Simulation summary

Y2ZnS4 (space group Fd-3m, cubic) was studied in r²SCAN, where its average Bader volume per Y atom equals 14.2 Å3, its average Bader volume per Zn atom equals 14.3 Å3 and its average Bader volume per S atom equals 30.6 Å3. SrZnAl (space group Cmce, orthorhombic) was studied in r²SCAN, where its calculated band gap equals 0.0 eV. Within r²SCAN, Ti6ZnSn (space group P4/mmm, tetragonal) (-0.75% equibiaxial strain in (001)) is found to have a D(E) averaged from about 0.2 eV below to about 0.2 eV above E_F of 1.003 states/eV per atom, an elastic strain energy of 1.110 meV per atom and an average in-plane normal stress (+ tensile, − compressive) of -1.243 GPa. Within r²SCAN, ZrAu3Zn (space group C2/m, monoclinic) is found to have an imaginary part of the interband dielectric function at 3 eV of 15 and an imaginary part of the interband dielectric function at 5 eV of 11.